r2SCAN+rVV10 shifted to the HSE06 gap gives Cs3Tm3PuS8 in R-3m a refractive index in the long-wavelength limit of 2.16, an ε∞ of 4.66, a refractive index at 589 nm of 2.39, a long-wavelength birefringence of 0.161, a birefringence (λ = 589 nm) of 0.371 and a direct-transition absorption onset at α = 1 × 10⁴ cm⁻¹ of 2.13 eV.

r2SCAN+rVV10 predicts that C:H glass (22 at.% H, 2.841 g/cm3) (remark: a learned potential made the glass) has a Young's modulus of elasticity of 568 GPa, an average CN of 3.71, a mean bond length ⟨d⟩ of 1.509 Å, a formation energy of 0.427 eV atom⁻¹ and a calculated pressure of 20 GPa.

r2SCAN+rVV10 gives the (010) face of Mg3Se2Te in Cc (outermost layer MgTeSe, subsurface Mg, from the bulk band edges) a surface electron affinity of 3.4 eV.

r2SCAN+D3(BJ)-ATM gives HfPt2S6 in R-3 a hole eff. mass (directional harmonic avg.) of 1.111 m_0.

r2SCAN predicts that Co4V3Zn in P4/mmm has a D(EF) of 0.67 per eV per atom.

r2SCAN+rVV10 shifted to the HSE06 gap predicts that Tl2CaGeCl6 in R-3 has a direct-transition absorption onset at α = 1 × 10⁴ cm⁻¹ of 4.57 eV, a theoretical absorption onset energy minus bandgap of 0.20 eV, a direct-transition absorption onset at α = 10 × 10⁴ cm⁻¹ of 4.76 eV, a direct absorption coefficient at 589 nm of 0.00 per μm and an ideal PCE at 0.5 μm absorber thickness (direct transitions only) of 0.0 %.

r2SCAN+rVV10 gives Ga4InTe7 in Pmn2_1 a ΔHf of -0.3 eV atom⁻¹.

LDA (VWN) gives Ag6CdGa in P4/mmm (on the lattice of Ag6ZnGa) a density of states within about 0.2 eV of the Fermi energy of 0.311 states/eV per atom.

optB88-vdW gives Ag4Sn in C2/m (+1.2% biaxial strain parallel to (100)) (remark: doubtful) a density of states within about 0.2 eV of the Fermi energy of 0.263 states/eV per atom.

r2SCAN+rVV10 predicts that Fm-3m TiN(100) on Ibam SiSe2(010) (remark: this method failed a lab check: work of separation) has a work of separation (WoS) of 0.501 J/m².

PBEsol predicts that GeO2Ti2 in C2/m has a ΔHf of -2.2 eV atom⁻¹.

r2SCAN predicts that B2Ce2Ir5 in R-3m has a total DOS at the Fermi energy calculated with SOC of 0.66 per eV per atom.

r2SCAN+rVV10 predicts that Nb4P3N in P63/mmc has a ΔHf of -1.1 eV atom⁻¹.

PET-OMat-S (machine-learned potential) gives Sc3Cu2Zn in P4/mmm a ΔHf of -0.3 eV atom⁻¹.

r2SCAN+rVV10 predicts that La4Pd3Sb8 in P-4m2 has a plasma energy ħω_p of 3.36 eV, a vF,rms of 4.17 ×10⁵ m/s, a resistivity–mean free path product (ρλ) of 20.5 ×10⁻¹⁶ Ω m², an ωp,min of 1.02 eV, a maximum plasma energy ħω_p of 4.05 eV and a ρλ product along the best axis of 14.2 ×10⁻¹⁶ Ω m².

r2SCAN gives Cu2Mg3Y in P6_3/mmc an atomic volume of 19 A^3/atom.

HSE06+SOC gives hole carriers in Al2Ge2O7 in C2/c (remark: The holes are so heavy that they may hop rather than move in bands, which the calculation assumes) a peak thermoelectric power factor per relaxation time at 300 K of 9.3 ×10¹⁰ W/(m K² s).

HSE06 predicts that SScSe in P-1 has a theoretical maximum bandgap in the neighbourhood of the Fermi energy of 1.955 eV and a theoretical E_LUMO − E_HOMO of 1.955 eV.

PBEsol predicts that the (110) surface of VW2GeSi5 in I4mm (9.0 Å film) has an E_surf of 2.4 J/m².

r2SCAN gives Sr5Ga2Sb in I4/mcm a n(Ga 4s) per atom summed over filled states of 1.5, a band center ε_4s − EF of occupied Ga states of -5.73 eV, a n(Ga 4p) per atom summed over filled states of 3.2, a band center ε_4p − EF of occupied Ga states of -1.10 eV, a n(Sb 5s) per atom summed over filled states of 1.8 and a band center ε_5s − EF of occupied Sb states of -9.11 eV.

HSE12 gives AlNi7 in I4/mmm (remark: doubtful: the cell isn't fully relaxed) a density of states within about 0.2 eV of the Fermi energy of 0.297 states/eV per atom, a spin polarisation of the electronic states near the Fermi level of -20.17 % and a highest spin moment of any atom of 0.971 Bohr magnetons.

r2SCAN with HSE06 band edges predicts that Li_i in cotunnite HfO2 has a transition level ε(0/+) measured from the VBM of 4.96 eV and a transition level ε(0/+) measured down from the CBM of 0.02 eV.

r2SCAN predicts that Au2Er in I4/mmm has a G-modulus of 44.6 GPa, a Young's modulus of elasticity of 118 GPa, a Poisson's ratio σ of 0.33, a mass per unit volume of 15.4 g/cm^3, a bulk modulus (K) of 115 GPa and a universal anisotropic index of 0.85.

Boltzmann transport with scattering in proportion to the density of states (r2SCAN's bands fitted to HSE06's, with spin-orbit coupling) gives Si2W in Fddd a thermopower of the undoped material at 600 K with DOS-proportional scattering of 13 uV/K, a thermopower at 600 K for electron doping of 10²⁰ cm⁻³ in the DOS scattering model of -3 uV/K and a Seebeck coefficient α at 600 K for 10²⁰ cm⁻³ hole doping with relaxation time τ ∝ 1/DOS of 22 uV/K.